Computed values

Measurements on unstrained BaSi2 (orthorhombic) find a band gap of 1.3 eV (polycrystal, resistivity vs temperature). DFT (LDA) gives BaSi2 [P6/mmm] (+0.5% uniaxial strain along [11-20]) a computed bandgap energy of 0.0 eV.
r2SCAN+U predicts that Cr₂FrO₈Sc [P3̄, trigonal] has an average Bader volume per Fr atom of 39.3 Å3, an average Bader volume per Sc atom of 8.4 Å3, an average Bader volume per Cr atom of 7.3 Å3 and an average Bader volume per O atom of 17.9 Å3.
DFT-r2SCAN predicts that Au2ZrSn [P4/mmm] has a zz component of the Zr electric-field-gradient tensor in its principal axis system of -0.77 ×10²¹ V/m², a η_Q(Zr) of 0.00, a Zr quadrupolar coupling magnitude of 3.27 MHz, a position of the highest-frequency peak in the zirconium NQR spectrum of 0.981 MHz, a zz component of the Sn electric-field-gradient tensor in its principal axis system of 26.7 ×10²¹ V/m² and a η_Q(Sn) of 0.00.
DFT-r2SCAN predicts that Mg₂Sr [Imma, orthorhombic] has a ρλ figure of merit along the worst transport axis of 19.9 ×10⁻¹⁶ Ω m².
DFT-PBEsol predicts that AlV [Cmmm, orthorhombic] has a shear modulus of 85 GPa and an E of 215 GPa.
DFT-r2SCAN gives Nb₈Ta₃ [C2/m, monoclinic] a plasma energy of 6.86 eV, a v_F,rms of 4.93 ×10⁵ m/s, a bulk resistivity × electron mean free path of 5.64 ×10⁻¹⁶ Ω m², a lowest plasma frequency ω_p of 6.71 eV, a max. plasma freq. of 7.04 eV and a best-axis ρλ of 5.38 ×10⁻¹⁶ Ω m².
DFT-PBEsol gives HfMo₄Nb₇ [P3̄m1, trigonal] a net magnetic moment μ of 0.0 μB/atom.
DFT-r2SCAN gives AuInZr [F4̄3m, cubic] an E above hull of 0.0 meV per atom, an E_coh per atom of 4.45 eV/atom, a density of 9.90 g/cm^3 and a heat of formation with spin-orbit effects included of -0.659 eV/atom.
DFT-r2SCAN gives Bi2PdAuO6 [P21/c] a splitting between the top valence band and the next same-spin band of 0.00 eV.
r2SCAN+SOC gives In2BiSe [P4/mmm] a computed bandgap energy of 0.0 eV.
DFT-r2SCAN predicts that As₂Ni₈P [Immm, orthorhombic] has a reflectance at a wavelength of 450 nm of 46 %, a reflectance at a wavelength of 550 nm of 54 %, a reflectance at a wavelength of 633 nm of 58 % and a reflectance at a wavelength of 650 nm of 59 %.
DFT-r2SCAN predicts that CS₄Sc₈Se₃ [R3̄m, rhombohedral] has a color coordinate L* of 57, an a* coordinate in CIELAB color space of 16, a CIELAB b* of 3 and a CIELAB chroma C* of 16.
DFT-r2SCAN gives Al₃CuLa₃ [C2/m, monoclinic] a ρλ figure of merit along the worst transport axis of 30.9 ×10⁻¹⁶ Ω m².
DFT-r2SCAN predicts that CoInMg [Pmmm, orthorhombic] has a density of states at the Fermi level of 0.13 per eV per atom.
r2SCAN, from the optical spectrum predicts that N₃Zr₄ [C2/m, monoclinic] has a Drude plasma frequency of 3.98 eV.
DFT-r2SCAN gives the 119Sn nuclear gamma resonance (NGR) spectrum of AlC₂SnTi₄ [P6̄m2, hexagonal] a Sn isomer shift δ (vs. CaSnO₃ or SnO₂) of 2.04 mm/s, a Sn Mössbauer ΔE_Q of 2.45 mm/s, a zz component of the Sn electric-field-gradient tensor in its principal axis system of -29.6 ×10²¹ V/m² and a η_Q(Sn) of 0.00.
DFT-r2SCAN gives Rh₃SnTi₂ [P3̄m1, trigonal] an interband contribution to ε_2 at 3 eV of 23 and an interband contribution to ε_2 at 5 eV of 11.
r2SCAN+rVV10 and r2SCAN gives As₂BaMgSr [Cmc2₁, orthorhombic] an elastic tensor component C44 of 20.6 GPa, an elastic tensor component C55 of 32.6 GPa and an elastic tensor component C66 of 26.4 GPa.
DFT-HSE06 predicts that a neutral La vacancy (next to 3 Rh) in La8Rh3Co [R-3m] (24-atom cell) has a DOS within ~0.4 eV of E_F of 0.745 states/eV per atom.
r2SCAN+rVV10 gives BiCdI [P21/m] a zz component of the I electric-field-gradient tensor in its principal axis system of -4.52 ×10²¹ V/m², a η_Q(I) of 0.83, an I quadrupolar coupling magnitude of 75.2 MHz and a position of the highest-frequency peak in the iodine NQR spectrum of 20.5 MHz.
DFT-HSE06 predicts that AsB₆P₂Sb₃ [P3m1, trigonal] has a computed direct band gap of 1.510 eV and an orientationally averaged effective hole mass (harmonic average) of 0.276 mₑ.
r2SCAN with HSE06 band edges gives interstitial Sc in ScWN3 [R3c] (in equilibrium with the phases into which the crystal would decompose) (remark: further charges may be stable) a formation energy (E_F = E_g/2) of 1.20 eV.
DFT-r2SCAN gives CaIn₆La₅ [Cmmm, orthorhombic] a shear modulus of 23.1 GPa, an E of 59.8 GPa, a Poisson ratio (ν) of 0.30, a density of 6.44 g/cm^3, a bulk modulus of 48.9 GPa and an A_U of 2.9.
HSE06 + SOC gives CuGaSeTe [Cc, monoclinic] a S_undoped(900 K) with DOS scattering of -701 uV/K.
DFT-r2SCAN predicts that Sc4Zr2In3N3 [C2/c] has a plasma energy of 3.49 eV, a v_F,rms of 4.92 ×10⁵ m/s, a bulk resistivity × electron mean free path of 22.1 ×10⁻¹⁶ Ω m², a lowest plasma frequency ω_p of 1.44 eV, a max. plasma freq. of 4.18 eV and a best-axis ρλ of 16.0 ×10⁻¹⁶ Ω m².
HSE06 + SOC predicts that positive charge carriers (holes) in O₃PdSe [C2/m, monoclinic] has a Seebeck coefficient (1e+18 cm⁻³ doping, 300 K) of 650 uV/K, a Seebeck coefficient (1e+19 cm⁻³ doping, 300 K) of 452 uV/K, a Seebeck coefficient (1e+20 cm⁻³ doping, 300 K) of 255 uV/K and a Seebeck coefficient (1e+21 cm⁻³ doping, 300 K) of 73 uV/K.
DFT-r2SCAN gives MnAl2Si [P63/mmc] a maximum atomic magnetic moment μ_max of 0.80 μ_B, a saturation magnetic polarisation J_s of 0.00 T, a magnitude of the spin polarization at the Fermi level of 0.00 % and a lowest energy among non-FM spin configurations, referenced to FM of -12 meV per magnetic atom.
DFT-r2SCAN gives Ni₇Y₂Zn₃ [P2/m, monoclinic] a density of states at the Fermi level of 0.54 per eV per atom.
DFT-r2SCAN gives a (011)-oriented CrMnS₄Zn surface [Imma, orthorhombic] (half a layer of Cr termination above Zn) a vertical relaxation of surface chromium (negative towards the centre of the slab) of -0.27 Å.
EAM (force field) predicts that Ag5Cu [P4/mmm] has an elastic stiffness c44 of 49.90 GPa, a VRH Poisson's ratio of 0.364, a longitudinal acoustic velocity (polycrystalline average) of 3.886 km s⁻¹, a speed of sound (shear waves, polycrystal) of 1.796 km s⁻¹ and a θ_D^el of 237.2 K.
DFT-r2SCAN gives Sr2GaGeN [P21/m] (at 300 K) a lattice thermal conductivity κ_L of 3.9 W/(m·K), a k_L (no isotope scattering) of 3.9 W/(m·K), a lattice contribution to the thermal conductivity with 100 nm grains of 2.7 W/(m·K), a lattice thermal diffusivity of 2.4 mm²/s, an isochoric heat capacity Cv of 1.63 MJ/(m³ K) and a specific-heat-weighted anharmonic phonon linewidth in percent of frequency of 1.8.
r2SCAN+rVV10 predicts that RbTl4Br2Cl3 [Immm] has a hole effective mass along the b axis of 0.41 mₑ, a m_h* along a of 0.79 mₑ and a c-axis hole effective mass of 4.0 mₑ.